| Formula | Space group | System | Theory | Remark | Result |
|---|---|---|---|---|---|
| MnAu3In | P21/m | - | DFT-r2SCAN | - | DOS within ~0.2 eV of E_F 0.289 states/eV per atom; near-E_F spin polarization -14.10 %; largest on-site spin moment 4.344 μ_B |
| rubidium lithium magnesium chloride (Rb3LiMg2Cl8) | P-3m1 | - | r2SCAN+rVV10 | - | effective mass of holes in the a–b plane 2.0 m0 |
| lithium magnesium rhodium hydride (LiMgRhH6) | F-43m | - | DFT-r2SCAN | - | mean atomic volume 7.9 Å^3/atom |
| Th-Hg compound ThHg2 | P63/mmc | - | PBEsol+SOC | - | energy of the highest-frequency phonon mode 17 meV |
| Ho2Cu2O2SeS | P4mm | - | DFT-r2SCAN | - | mean atomic volume 15.5 Å^3/atom |
| rubidium cadmium plutonium oxide (Rb2CdPuO6) | Fm-3m | - | DFT-r2SCAN | - | spectral reflectance R(λ) at 450 nm 30 %; spectral reflectance R(λ) at 550 nm 20 %; spectral reflectance R(λ) at 633 nm 16 %; spectral reflectance R(λ) at 650 nm 15 % |
| rubidium tin bromide (RbSn2Br5) | I4/mcm | vacancy on the tin sublattice | DFT-HSE06 | further charges may be stable | (0/-2) transition level above the valence band 1.04 eV; (0/-2) transition level below the conduction band 1.99 eV |
| strontium tin oxide (Sr9Sn3O2) | P-3m1 | (01-12) surface, terminated by half a layer of Sr, with Sr3Sn3O2 beneath, from the bulk band edges | DFT-HSE06 | - | surface electron affinity (EA) 1.69 eV |